{"formula": "MgCd2ZnO4", "sg": "Imma", "case": "Li on Mg's site", "xc": "HSE06", "transition level above valence band (0/-1) [eV]": 0.03, "transition level below conduction band (0/-1) [eV]": 1.89}
{"formula": "Ga₅As₃S₃", "sg": "Pmm2, orthorhombic", "case": "Sᵢ defect", "xc": "HSE06", "remark": "further charges may be stable", "transition level above valence band (0/-2) [eV]": 1.66, "transition level below conduction band (0/-2) [eV]": 0.05}
{"formula": "SrCa₄P₈", "sg": "C2/m, monoclinic", "case": "Ge_P defect, Wyckoff position 4i (0.45, 0, 0.34)", "xc": "r2SCAN with HSE06 band edges", "remark": "further charges may be stable", "transition level above valence band (+1/-1) [eV]": 0.15, "transition level below conduction band (+1/-1) [eV]": 1.72}
{"formula": "Pb3GeO5", "sg": "P21", "case": "interstitial H", "xc": "r2SCAN with HSE06 band edges", "transition level above valence band (+1/-1) [eV]": 2.63, "transition level below conduction band (+1/-1) [eV]": 0.68}
{"formula": "NbOF₃", "sg": "Cmcm, orthorhombic", "case": "Mo_Nb defect", "xc": "HSE06", "remark": "further charges may be stable", "transition level above valence band (+1/0) [eV]": 3.30, "transition level below conduction band (+1/0) [eV]": 0.74}
{"formula": "2H-WSe₂", "sg": "P6₃/mmc, hexagonal", "case": "P_Se defect", "xc": "r2SCAN+rVV10 with HSE06 band edges", "transition level above valence band (0/-1) [eV]": 0.09, "transition level below conduction band (0/-1) [eV]": 1.41}
{"formula": "NaGaO₂", "sg": "Pna2₁, orthorhombic", "case": "V_Ga defect", "xc": "r2SCAN with HSE06 band edges", "remark": "further charges may be stable", "transition level above valence band (+3/+2) [eV]": 0.06, "transition level below conduction band (+3/+2) [eV]": 4.60, "transition level above valence band (+2/+1) [eV]": 0.42, "transition level below conduction band (+2/+1) [eV]": 4.23, "transition level above valence band (+1/0) [eV]": 2.10, "transition level below conduction band (+1/0) [eV]": 2.56}
{"formula": "Li₃BO₃", "sg": "P2₁/c, monoclinic", "case": "V_B defect", "xc": "r2SCAN with HSE06 band edges", "transition level above valence band (+2/+1) [eV]": 0.35, "transition level below conduction band (+2/+1) [eV]": 6.92, "transition level above valence band (+1/0) [eV]": 2.12, "transition level below conduction band (+1/0) [eV]": 5.15, "transition level above valence band (0/-1) [eV]": 2.72, "transition level below conduction band (0/-1) [eV]": 4.55}
{"formula": "ErCuS₂", "sg": "Pnma, orthorhombic", "case": "Zr_Er defect", "xc": "HSE06", "remark": "further charges may be stable; 4f levels left out", "transition level above valence band (+1/0) [eV]": 1.81, "transition level below conduction band (+1/0) [eV]": 0.85, "transition level above valence band (0/-1) [eV]": 2.51, "transition level below conduction band (0/-1) [eV]": 0.15}
{"formula": "Au₃SnP₇", "sg": "P2₁/m, monoclinic", "case": "Hᵢ defect", "xc": "r2SCAN with HSE06 band edges", "transition level above valence band (+1/0) [eV]": 0.46, "transition level below conduction band (+1/0) [eV]": 0.01, "transition level above valence band (0/-1) [eV]": 0.47, "transition level below conduction band (0/-1) [eV]": 0.00}
{"formula": "Cs2PtC2", "sg": "P-3m1", "case": "P on C's site", "xc": "DD-RSH-CAM", "transition level above valence band (+1/0) [eV]": 1.46, "transition level below conduction band (+1/0) [eV]": 1.09, "transition level above valence band (0/-1) [eV]": 2.34, "transition level below conduction band (0/-1) [eV]": 0.21}
{"formula": "ordered Mg₀.₂₅Cd₀.₂₅Zn₀.₅Te", "sg": "I-42m, tetragonal", "case": "N_Te defect", "xc": "HSE06", "transition level above valence band (0/-1) [eV]": 0.07, "transition level below conduction band (0/-1) [eV]": 2.17}
{"formula": "BaTiO3", "sg": "C2221", "case": "interstitial Ba", "xc": "HSE06", "transition level above valence band (+2/+1) [eV]": 3.18, "transition level below conduction band (+2/+1) [eV]": 0.42}
{"formula": "T-YNbO₄", "case": "Nbᵢ defect", "xc": "HSE06", "transition level above valence band (+1/0) [eV]": 4.30, "transition level below conduction band (+1/0) [eV]": 1.16, "transition level above valence band (0/-1) [eV]": 4.51, "transition level below conduction band (0/-1) [eV]": 0.95}
{"formula": "ordered CdTe₀.₈₇₅Se₀.₁₂₅", "sg": "F-43m, cubic", "case": "V_Se defect", "xc": "HSE06", "remark": "further charges may be stable", "transition level above valence band (+2/0) [eV]": 1.06, "transition level below conduction band (+2/0) [eV]": 0.35}
{"formula": "ordered CdSnAs₀.₅P₁.₅", "sg": "C2, monoclinic", "case": "O_As defect", "xc": "r2SCAN+rVV10 with HSE06 band edges", "remark": "further charges may be stable", "transition level above valence band (+1/-1) [eV]": 0.76, "transition level below conduction band (+1/-1) [eV]": 0.21}
{"formula": "α-Al₂O₃", "case": "(Hᵢ–Hf_Al) defect complex", "xc": "HSE06", "transition level above valence band (+2/0) [eV]": 4.28, "transition level below conduction band (+2/0) [eV]": 3.83, "transition level above valence band (0/-1) [eV]": 7.54, "transition level below conduction band (0/-1) [eV]": 0.56, "transition level above valence band (-1/-2) [eV]": 7.94, "transition level below conduction band (-1/-2) [eV]": 0.16}
{"formula": "Cu₂MgSiS₄", "sg": "Pmn2₁, orthorhombic", "case": "V_Cu defect", "xc": "DD-RSH-CAM", "transition level above valence band (0/-1) [eV]": 0.21, "transition level below conduction band (0/-1) [eV]": 3.62}
{"formula": "Pb₂(SO₄)F₂", "sg": "C2/c, monoclinic", "case": "V_O defect, site (-0.01, 0.26, 0.61), multiplicity 8, Wyckoff letter f", "xc": "HSE06", "remark": "further charges may be stable", "transition level above valence band (+2/0) [eV]": 1.62, "transition level below conduction band (+2/0) [eV]": 3.43}
{"formula": "AgInTeS", "sg": "Cc, monoclinic", "case": "Hᵢ defect", "xc": "HSE06", "transition level above valence band (+1/0) [eV]": 1.14, "transition level below conduction band (+1/0) [eV]": 0.01}
{"formula": "KNaTe", "sg": "Pnma, orthorhombic", "case": "I_Te defect", "xc": "HSE06", "remark": "further charges may be stable", "transition level above valence band (+1/0) [eV]": 2.84, "transition level below conduction band (+1/0) [eV]": 0.06}
{"formula": "Ge2TeSe", "sg": "Pm", "case": "As on Ge's site, site 1b at 0.46 0.5 0.47", "xc": "r2SCAN+rVV10 with HSE06 band edges", "remark": "further charges may be stable", "transition level above valence band (+1/-1) [eV]": 0.17, "transition level below conduction band (+1/-1) [eV]": 0.03}
{"formula": "Ba₂Si", "sg": "Pnma, orthorhombic", "case": "La_Ba defect, direct coordinates 0.15 0.25 0.58, Wyckoff symbol 4c", "xc": "r2SCAN with HSE06 band edges", "remark": "further charges may be stable; Its formation energy is below zero at every Fermi level, so either the crystal takes up this defect in bulk, or a competing phase that would limit it isn't listed", "transition level above valence band (+1/0) [eV]": 0.30, "transition level below conduction band (+1/0) [eV]": 0.00}
{"formula": "ZnBeSe2", "sg": "I-42d", "case": "Li on Zn's site", "xc": "r2SCAN with HSE06 band edges", "remark": "further charges may be stable", "transition level above valence band (0/-1) [eV]": 0.29, "transition level below conduction band (0/-1) [eV]": 3.31}
{"formula": "CuBSe2", "sg": "Pna21", "case": "Pm on Cu's site", "xc": "r2SCAN with HSE06 band edges", "remark": "4f levels left out", "transition level above valence band (+2/+1) [eV]": 1.17, "transition level below conduction band (+2/+1) [eV]": 1.44, "transition level above valence band (+1/0) [eV]": 1.49, "transition level below conduction band (+1/0) [eV]": 1.11}
{"formula": "Si(CN₂)₂", "sg": "Pn-3m, cubic", "case": "V_N defect", "xc": "r2SCAN with HSE06 band edges", "remark": "The perfect crystal gains by a distortion that a defect or a carrier set off in another calculation, so it is probably unstable at 0 K, and these numbers are for the undistorted form; From another starting structure this defect rearranged the whole cell, so a lower form exists, its energies are upper limits, and its levels may be wrong", "transition level above valence band (+1/0) [eV]": 2.90, "transition level below conduction band (+1/0) [eV]": 2.66, "transition level above valence band (0/-1) [eV]": 4.15, "transition level below conduction band (0/-1) [eV]": 1.41}
{"formula": "Hf₂TiS₆", "sg": "C2/m, monoclinic", "case": "F_S defect, Wyckoff position 4i (0.37, 0, 0.98)", "xc": "r2SCAN+rVV10 with HSE06 band edges", "remark": "further charges may be stable", "transition level above valence band (+1/0) [eV]": 0.95, "transition level below conduction band (+1/0) [eV]": 0.36}
{"formula": "RbBiCr₄O₁₄", "sg": "P2₁/c, monoclinic", "case": "Biᵢ defect", "xc": "r2SCAN with HSE06 band edges", "remark": "further charges may be stable", "transition level above valence band (+1/0) [eV]": 2.67, "transition level below conduction band (+1/0) [eV]": 0.76}
{"formula": "RuGa₃", "sg": "P4₂/mnm, tetragonal", "case": "Si_Ga defect, Wyckoff position 8j (0.35, 0.35, 0.27)", "xc": "r2SCAN with HSE06 band edges", "remark": "further charges may be stable", "transition level above valence band (+1/0) [eV]": 0.79, "transition level below conduction band (+1/0) [eV]": 0.01}
{"formula": "amorphous WO3", "case": "Ce on W's site, mean over sites", "xc": "HSE06", "remark": "this method failed its lab check; a learned potential made the glass", "transition level above valence band (0/-2) [eV]": 1.82, "transition level below conduction band (0/-2) [eV]": 1.94}
{"formula": "K₄BeP₂", "sg": "R-3m, rhombohedral", "case": "C_P defect", "xc": "r2SCAN+rVV10 with HSE06 band edges", "transition level above valence band (0/-1) [eV]": 1.83, "transition level below conduction band (0/-1) [eV]": 0.06}
{"formula": "Ca₄GeN₄", "sg": "P2₁/c, monoclinic", "case": "Geᵢ defect", "xc": "r2SCAN with HSE06 band edges", "remark": "further charges may be stable", "transition level above valence band (+2/0) [eV]": 1.52, "transition level below conduction band (+2/0) [eV]": 0.93, "transition level above valence band (0/-1) [eV]": 1.84, "transition level below conduction band (0/-1) [eV]": 0.61, "transition level above valence band (-1/-2) [eV]": 2.36, "transition level below conduction band (-1/-2) [eV]": 0.09}